Compound & Symmetry & Functional & Result \\
\hline
La2MgIr4Sb3 & P-4m2 & r2SCAN & hull distance 39 meV/atom; atomization energy per atom 5.33 eV atom⁻¹; electronic density of states at the Fermi level N(EF) 0.41 per eV per atom; unrenormalised electronic heat capacity coefficient 9.6 mJ/(mol K²); mass per unit volume 11.23 g cm⁻³; spin-orbit-corrected formation energy per atom -0.741 eV atom⁻¹ \\
Hf3ZrCr2Mn6 & R3m & PBEsol+DMFT & electronic specific-heat coefficient γ 70.08 mJ/(mol K²) \\
BeAl2TiO6 & Pnma & r2SCAN+U, harmonic, at constant volume & phonon heat capacity at 298 K in the harmonic approximation (r2SCAN+U) 158 J/(mol K) \\
Bi2PuO4Te & P4/mmm & r2SCAN & hull distance 26 meV/atom; atomization energy per atom 4.59 eV atom⁻¹; electronic density of states at the Fermi level N(EF) 0.28 per eV per atom; unrenormalised electronic heat capacity coefficient 5.28 mJ/(mol K²); mass per unit volume 9.99 g cm⁻³; spin-orbit-corrected formation energy per atom -1.816 eV atom⁻¹ \\
YRh2 & Fd-3m & r2SCAN & hull distance 0.0 meV/atom; atomization energy per atom 5.77 eV atom⁻¹; electronic density of states at the Fermi level N(EF) 0.48 per eV per atom; unrenormalised electronic heat capacity coefficient 3.36 mJ/(mol K²); mass per unit volume 9.28 g cm⁻³ \\
MgRh2Si & Fm-3m & PBEsol & lowest zone-center optical phonon frequency (negative if imaginary) 191.5 1/cm; αV/3 (300 K) 10.38 ×10⁻⁶ K⁻¹; Grüneisen parameter at 300 K 2.199; Cp(300 K) 91.88 J/(mol K); entropy at 298.15 K 105.68 J/(mol K) \\
MnRh4Zn2Ge & P4/mmm & r2SCAN & hull distance 10 meV/atom; atomization energy per atom 4.52 eV atom⁻¹; electronic density of states at the Fermi level N(EF) 0.43 per eV per atom; unrenormalised electronic heat capacity coefficient 8.08 mJ/(mol K²); mass per unit volume 10.3 g cm⁻³ \\
m-MgB12C2 & - & r2SCAN & isochoric heat capacity CV at T = 50 K 3 J/(mol K); isochoric heat capacity CV at T = 100 K 20 J/(mol K); isochoric heat capacity CV at T = 200 K 84 J/(mol K); isochoric heat capacity CV at T = 298 K 160 J/(mol K); isochoric heat capacity CV at T = 600 K 291 J/(mol K); isochoric heat capacity CV at T = 1000 K 340 J/(mol K) \\
LaCoSb2 & P4/nmm & r2SCAN & hull distance 85 meV/atom; atomization energy per atom 4.17 eV atom⁻¹; electronic density of states at the Fermi level N(EF) 0.42 per eV per atom; unrenormalised electronic heat capacity coefficient 3.92 mJ/(mol K²); mass per unit volume 7.39 g cm⁻³; spin-orbit-corrected formation energy per atom -0.730 eV atom⁻¹ \\
Sr6MgIn5 & Immm & r2SCAN & hull distance 26 meV/atom; atomization energy per atom 2.51 eV atom⁻¹; electronic density of states at the Fermi level N(EF) 0.49 per eV per atom; unrenormalised electronic heat capacity coefficient 13.8 mJ/(mol K²); mass per unit volume 4.61 g cm⁻³ \\
Ni3Rh & Pm-3m & PBEsol+DMFT & electronic specific-heat coefficient γ 30.596 mJ/(mol K²) \\
NaHgF3 & P213 & r2SCAN & S_vib at 50 K 21.0 J/(mol K); S_vib at 100 K 55.5 J/(mol K); S_vib at 200 K 116.5 J/(mol K); S_vib at 298 K 160.0 J/(mol K); S_vib at 600 K 243.0 J/(mol K); S_vib at 1000 K 306.0 J/(mol K) \\